Computed values

When tetragonal FeIrNi in I4mm is calculated with SevenNet-l3i5 (machine-learned potential) (remark: doubtful: it relaxed to a cell whose proportions differ from the given one's by over 8%; without LO-TO splitting), the highest phonon wavenumber at q = 0 (without LO–TO splitting) is 322 cm⁻¹.
We ran WC on hexagonal diamond Sn in P63/mmc (-1% biaxial strain in the (0001) plane) and found that its lowest optical phonon frequency at Γ (imaginary shown as negative) is 26.55 cm⁻¹.
When tetragonal HfFe2Pd9 in P4/mmm is calculated with HSE06, the calculated VBM–CBM gap is 0.00 eV.
When the (110) surface of CaPd5Ge2 in I4/mmm is calculated with r²SCAN, the surface energy γ is 0.88 J m⁻².